r2SCAN+rVV10 gives P63/mmc C(0001) on P41212 TeO2(100) a shortest film–substrate distance of 3.33 Å and an interfacial dipole shift of -0.19 eV.

r2SCAN+rVV10 predicts that PaAs2(101) grown on Lu2SiO5(11-1) has a shortest film–substrate distance of 2.15 Å and an interfacial dipole shift of 1.13 eV.

r2SCAN+rVV10 predicts that CsH(100) grown on BaAu2O4(112) has a shortest film–substrate distance of 1.56 Å and an interfacial dipole shift of -2.30 eV.

r2SCAN+rVV10 gives Pm-3m RuAl(110) on P-4m2 AlInP2(112) [zincblende (110)] a shortest film–substrate distance of 2.28 Å and an interfacial dipole shift of 0.25 eV.

r2SCAN+rVV10 gives Pnma PbCl2(001) on Fd-3m Si(111) a shortest film–substrate distance of 2.17 Å.

r2SCAN+rVV10 gives SiO2(101) (I-42d) grown on NaNO3(0001) a shortest film–substrate distance of 1.70 Å.

r2SCAN+rVV10 gives TiSi(210) grown on AlN(10-10) a shortest film–substrate distance of 1.83 Å and an interfacial dipole shift of 0.508 eV.

r2SCAN+rVV10 gives Ta4AlC3(0001) grown on SrSnO3(001) a shortest film–substrate distance of 2.05 Å and an interfacial dipole shift of 0.93 eV.

r2SCAN+rVV10 predicts that Ta3B2(110) grown on In4Te3(010) has a shortest film–substrate distance of 2.69 Å and an interfacial dipole shift of 0.374 eV.

r2SCAN+rVV10 gives cubic ZrO2(110) grown on AlPO4(10-10) a shortest film–substrate distance of 1.54 Å.

r2SCAN+rVV10 predicts that Pd(100) grown on Bi2GeO5(110) has a shortest film–substrate distance of 2.22 Å and an interfacial dipole shift of 1.20 eV.

r2SCAN+rVV10 gives P41212 Ti5Si4(001) on Fm-3m SrPo(100) a shortest film–substrate distance of 2.76 Å and an interfacial dipole shift of 0.35 eV.

r2SCAN+rVV10 gives Zn2SnO4(001) [spinel (100)] grown on MgF2(110) a shortest film–substrate distance of 2.04 Å.

r2SCAN+rVV10 gives Ag(100) grown on cubic CuI(110) a shortest film–substrate distance of 2.63 Å and an interfacial dipole shift of -0.191 eV.

r2SCAN+rVV10 gives P-4m2 InGaP2(001) [zincblende (100)] on F-43m BeTe(100), fit 2 a shortest cross-interface distance d_min of 2.18 Å.

r2SCAN+rVV10 gives Ir4Si5(001) grown on PbSe(100) a shortest film–substrate distance of 2.45 Å.